DFT-PBEsol run on cubic Li2O [#225] finished: volume of the conventional unit cell (12 atoms) = 96.06 Å³, volume per atom = 8.005 Å³
PBE+D3 run on hcp Zr finished: cell volume = 44.90 Å³, number of atoms in the cell = 2, volume per atom = 22.45 Å³
PET-OMat-S (machine-learned potential) run on trigonal NiCo7Fe2 [#156] finished: unit cell volume = 107.8 Å³, number of atoms in the cell = 10
r²SCAN+rVV10 run on TiO(CO3) [Pnma] finished: unit cell volume = 264.7 Å³, number of formula units Z = 4, volume per atom = 11.03 Å³
DFT-HSE06 run on tetragonal HfSi5Mo2Ru4 [#139] finished: volume of the unit cell = 322.1 Å³, number of atoms in the cell = 24
MACE-MPA-0 (machine-learned potential) run on orthorhombic CuAg2AsS4 [#40] finished: cell volume V (32 atoms) = 687.2 Å³
r²SCAN+rVV10 run on orthorhombic IrRu2O7 [#18] finished: cell volume V = 417.6 Å³, number of formula units Z = 4
r²SCAN+U run on monoclinic Al2MnCaO6 [#5] finished: volume of the conventional unit cell (Z = 2) = 228.0 Å³
DFT-PBEsol run on tetragonal Al4CuCo [#97] finished: volume of the unit cell (Z = 2) = 167.2 Å³, volume per atom = 13.94 Å³
r²SCAN+rVV10 run on monoclinic InBiS2 [#11] finished: unit cell volume (Z = 2) = 211.1 Å³, volume per atom = 26.39 Å³
r²SCAN+rVV10 run on tetragonal InPbRbCl4 [#107] finished: conventional cell volume = 500.8 Å³, number of atoms in the cell = 14
DFT-PBE run on hcp Cu [P63/mmc] finished: cell volume = 24.42 Å³, number of atoms in the cell = 2, volume per atom = 12.21 Å³
DFT-PBEsol run on Pt5IrGe2Si [Amm2] finished: conventional cell volume (Z = 2) = 270.3 Å³, volume per atom = 15.02 Å³
PET-MAD-S 1.6 (machine-learned potential) run on HfMoSi [P3m1] finished: unit cell volume (3 atoms) = 53.18 Å³
r²SCAN+U run on orthorhombic Ti2ThBaO6 [#26] finished: unit-cell volume = 259.6 Å³, number of atoms in the cell = 20
DFT-r2SCAN run on hexagonal WO3 [#191] finished: unit cell volume = 42.43 Å³, number of atoms in the cell = 4
DFT-r2SCAN run on orthorhombic Fe2MgLa6 [#71] finished: volume of the conventional unit cell = 1109 Å³, number of formula units Z = 4
vdW-DF run on Sc2S2Se [R3m] finished: unit cell volume (hexagonal axes, 15 atoms) = 360.7 Å³, volume per atom = 24.05 Å³
rev-vdW-DF2 run on rhombohedral Pt3Se4 [#166] finished: cell volume (hexagonal axes, Z = 3) = 422.3 Å³, volume per atom = 20.11 Å³
DFT-HSE06 run on rhombohedral Cs3KSO4Te [#160] finished: unit-cell volume (hexagonal axes, 30 atoms) = 1021 Å³
DFT-PBEsol run on rhombohedral NbLiS3 [#167] finished: unit cell volume (hexagonal axes, Z = 6) = 573.1 Å³
DFT-r2SCAN run on trigonal Cu13Sc2Ba2 [#156] finished: unit-cell volume (17 atoms) = 337.3 Å³, volume per atom = 19.84 Å³
MACE-MPA-0 (machine-learned potential) run on tetragonal InPd2Mn [#139] (remark: doubtful: it relaxed to a cell whose proportions differ from the given one's by over 8%) finished: volume of the conventional unit cell = 131.4 Å³, number of formula units Z = 2
DFT-PBEsol run on orthorhombic MoW2VSi8 [#65] finished: volume of the unit cell (24 atoms) = 315.0 Å³
DFT-r2SCAN run on hexagonal CoMg2Ge [#194] finished: volume of the conventional unit cell = 129.4 Å³, number of atoms in the cell = 8
DFT-r2SCAN run on tetragonal SrLi4N2 [#141] finished: conventional cell volume = 388.4 Å³, number of formula units Z = 4
optB88-vdW run on cubic BaTiO3 [Pm-3m] finished: unit cell volume = 65.46 Å³, number of formula units Z = 1
DFT-PBEsol run on cubic AlMg3 [#221] finished: unit-cell volume (4 atoms) = 82.60 Å³, volume per atom = 20.65 Å³
SCAN run on trigonal Mo2V [#164] finished: unit cell volume = 44.23 Å³, number of atoms in the cell = 3
DFT-r2SCAN run on cubic RuNb3 [#225] finished: unit cell volume = 265.9 Å³, number of formula units Z = 4
DFT-PBE run on monoclinic Cs4Sb3Br3 [#8] finished: unit cell volume = 970.0 Å³, number of formula units Z = 2
SevenNet-l3i5+D3(BJ) (machine-learned potential) run on BaAl2TiO6 [R-3] finished: volume of the unit cell (hexagonal axes, 30 atoms) = 410.4 Å³